compound; symmetry; method; monolayer total magnetic moment [μB per formula unit]; monolayer thickness excluding van der Waals radii [angstrom]; basal spacing of the crystal [angstrom]; shortest interatomic distance between layers [angstrom]
C8H12CuN4O6V2; #14; r²SCAN+rVV10; 1; 8.50; 7.41; 2.32